Simulation summary

| crystal | symmetry | case | functional | maximum first-shell Cl–neighbour separation r_max [Å] | ΔV/V [%] |
|---|---|---|---|---|---|
| C₁₆H₄Cl₄N₄ | #2 | 0.5 GPa | HSE06+D3 | 1.703 | -4.401 |
| C₆H₂₀Cl₂N₂O₁₀ | #15 | 6 GPa | rVV10 | 1.479 | -15.29 |